First-principles data

USrBa2O6 (space group P2_1/c, monoclinic), evaluated at temperature T = 300 K
functional: r²SCAN
frequency below which heat is carried (50%): 41 cm-1
frequency below which heat is carried (90%): 300 cm-1

FeLaBa2O6 (space group Fm-3m, cubic), evaluated at temperature T = 600 K
functional: r²SCAN+U
frequency below which heat is carried (50%): 97 cm-1
frequency below which heat is carried (90%): 382 cm-1

TlErP2Se6 (space group P21), at 300 K
functional: r²SCAN+rVV10
frequency below which heat is carried (50%): 20 cm-1
frequency below which heat is carried (90%): 56 cm-1

mercury(I) tungstate (space group C2/c, monoclinic), evaluated at temperature T = 300 K
functional: r²SCAN+rVV10
frequency below which heat is carried (50%): 33 cm-1
frequency below which heat is carried (90%): 217 cm-1

Pd4Ti2HfSb4 (space group I-42m, tetragonal), evaluated at temperature T = 300 K
functional: r²SCAN
frequency below which heat is carried (50%): 40 cm-1
frequency below which heat is carried (90%): 85 cm-1

melilite-type Be2Nd2SiO7, evaluated at temperature T = 300 K
functional: r²SCAN
frequency below which heat is carried (50%): 61 cm-1
frequency below which heat is carried (90%): 156 cm-1

NaScP2S6 (space group Fdd2), at 600 K
functional: r²SCAN
frequency below which heat is carried (50%): 35 cm-1
frequency below which heat is carried (90%): 98 cm-1

SiSe2O6 (space group P2_1/c, monoclinic), evaluated at temperature T = 300 K
functional: r²SCAN
frequency below which heat is carried (50%): 65 cm-1
frequency below which heat is carried (90%): 169 cm-1

Er3LaS6 (space group P2_1/m, monoclinic), evaluated at temperature T = 600 K
functional: r²SCAN
frequency below which heat is carried (50%): 42 cm-1
frequency below which heat is carried (90%): 103 cm-1

Yb2O2S (space group P-3m1), at 600 K
functional: r²SCAN
frequency below which heat is carried (50%): 67 cm-1
frequency below which heat is carried (90%): 134 cm-1

Ni7PtSi8 (space group P-1), at 600 K
functional: r²SCAN
frequency below which heat is carried (50%): 60 cm-1
frequency below which heat is carried (90%): 120 cm-1

SnZrCa2O6 (space group R3, rhombohedral), evaluated at temperature T = 300 K
functional: r²SCAN
frequency below which heat is carried (50%): 75 cm-1
frequency below which heat is carried (90%): 212 cm-1

PbFCl-type calcium hydride bromide, evaluated at temperature T = 300 K
functional: r²SCAN+rVV10
frequency below which heat is carried (50%): 63 cm-1
frequency below which heat is carried (90%): 157 cm-1

Ga3LaBaO7 (space group Cmm2, orthorhombic), evaluated at temperature T = 300 K
functional: r²SCAN
frequency below which heat is carried (50%): 49 cm-1
frequency below which heat is carried (90%): 318 cm-1

double perovskite RuTbSr2O6, evaluated at temperature T = 300 K
functional: r²SCAN
frequency below which heat is carried (50%): 60 cm-1
frequency below which heat is carried (90%): 164 cm-1

MgBa2SbAs (space group Cmc2_1, orthorhombic), evaluated at temperature T = 300 K
functional: r²SCAN+rVV10
frequency below which heat is carried (50%): 29 cm-1
frequency below which heat is carried (90%): 76 cm-1

ThOTe (space group P4/nmm), at 300 K
functional: r²SCAN+rVV10
frequency below which heat is carried (50%): 65 cm-1
frequency below which heat is carried (90%): 158 cm-1

vanadium difluoride (space group P4_2/mnm, tetragonal), evaluated at temperature T = 600 K
functional: r²SCAN+U
frequency below which heat is carried (50%): 102 cm-1
frequency below which heat is carried (90%): 223 cm-1

Al8ZrC7 (space group R-3m, rhombohedral), evaluated at temperature T = 300 K
functional: r²SCAN
frequency below which heat is carried (50%): 147 cm-1
frequency below which heat is carried (90%): 378 cm-1

GaAsSeS3 (space group P1, triclinic), evaluated at temperature T = 600 K
functional: r²SCAN+rVV10
frequency below which heat is carried (50%): 40 cm-1
frequency below which heat is carried (90%): 96 cm-1

Mn2InCr3Se8 (space group R-3m), at 600 K
functional: r²SCAN
frequency below which heat is carried (50%): 37 cm-1
frequency below which heat is carried (90%): 105 cm-1

RhMnTeO6 (space group P-31c, trigonal), evaluated at temperature T = 300 K
functional: r²SCAN+U
frequency below which heat is carried (50%): 76 cm-1
frequency below which heat is carried (90%): 174 cm-1

CoZnP2O7 (space group P2_1/c, monoclinic), evaluated at temperature T = 300 K
functional: r²SCAN+U
frequency below which heat is carried (50%): 59 cm-1
frequency below which heat is carried (90%): 169 cm-1

MnLa4OS6 (space group P6_3mc, hexagonal), evaluated at temperature T = 300 K
functional: r²SCAN
frequency below which heat is carried (50%): 43 cm-1
frequency below which heat is carried (90%): 189 cm-1

GaGeTe (space group R-3m), at 600 K
functional: r²SCAN+rVV10
frequency below which heat is carried (50%): 47 cm-1
frequency below which heat is carried (90%): 96 cm-1

orthorhombic yttrium orthocobaltite, evaluated at temperature T = 600 K
functional: r²SCAN+U
frequency below which heat is carried (50%): 85 cm-1
frequency below which heat is carried (90%): 278 cm-1

Cr2S2IBr (space group Pmm2), at 600 K
functional: r²SCAN+rVV10
frequency below which heat is carried (50%): 71 cm-1
frequency below which heat is carried (90%): 205 cm-1

GaCuSeS (space group Cc, monoclinic), evaluated at temperature T = 300 K
functional: r²SCAN
frequency below which heat is carried (50%): 37 cm-1
frequency below which heat is carried (90%): 65 cm-1

niobium monoarsenide (space group I4_1md, tetragonal), evaluated at temperature T = 300 K
functional: r²SCAN
frequency below which heat is carried (50%): 133 cm-1
frequency below which heat is carried (90%): 208 cm-1

cubic YOF (space group F-43m), at 600 K
functional: r²SCAN
frequency below which heat is carried (50%): 111 cm-1
frequency below which heat is carried (90%): 322 cm-1

strontium selenate (space group Cmcm, orthorhombic), evaluated at temperature T = 300 K
functional: r²SCAN
frequency below which heat is carried (90%): 131 cm-1

In2MnSeS3 (space group P1, triclinic), evaluated at temperature T = 300 K
functional: r²SCAN+rVV10
frequency below which heat is carried (50%): 34 cm-1
frequency below which heat is carried (90%): 61 cm-1